DFT (PBEsol) run on HfIrCu2 (P4/mmm) finished: conventional cell volume (Z = 1) = 57.09 Å³
r²SCAN+rVV10 run on tetragonal P2Rh3 (P-4m2) finished: cell volume = 68.85 Å³, number of atoms in the cell = 5
r2SCAN meta-GGA run on hexagonal HfRuSb (P-62m) finished: cell volume = 167.0 Å³, number of formula units Z = 3, volume per atom = 18.55 Å³
DFT (PBEsol) run on orthorhombic InS (Pnnm) finished: cell volume V = 184.7 Å³, number of formula units Z = 4, volume per atom = 23.08 Å³